First-principles data

crystal	symmetry	functional	remark	total spin moment per formula unit [μB]
scandium hafnium sulfide ScHf2S6	No. 166	r²SCAN	-	0.00
RhCoPt2	R-3m	BEEF-vdW	another spin order may be lower	2.56
Co2 Fe1 Mn1 Ni2 Pt2	No. 123	PBEsol	another spin order may be lower	10.98
Pd-Pt-In compound Pd3Pt2In3	No. 65	r²SCAN	-	0.00
titanium selenide Ti3Se	No. 223	r²SCAN	the magnetic order is undecided	0.00
barium gadolinium palladium oxide Ba4GdPd3O12	No. 12	r²SCAN	-	6.0
vanadium palladium germanide VPd7Ge2	No. 139	PBEsol	another spin order may be lower	1.30
lithium gold bismuth antimonide Li4Au2BiSb	No. 38	r²SCAN	-	0.00
TiMn2	P63/mmc	r2SCAN+rVV10	in its own antiferromagnetic order	0.00
B1 O3 Rh1	No. 182	r²SCAN	-	0.00
Au1 Ca7 O16	No. 1	PBEsol	-	0.00
Cl1 Pr1 S1	No. 129	MGGAC	another spin order may be lower	2.00
cadmium neptunium oxide Cd3NpO6	No. 148	r2SCAN+U	-	0.00
Ag1 Au2 Cu1 Si2 Te8 Zn2	No. 81	r²SCAN	-	0.00
Mn-Fe compound Mn13Fe3	No. 38	r²SCAN	-	9.55
rock-salt PbSe	Fm-3m	r2SCAN+rVV10	-	0.00